Computed values

DFT-PBEsol predicts that Fe2CoNi in P2/m has a volume of the conventional unit cell of 42.99 Å³ and a number of formula units Z of 1.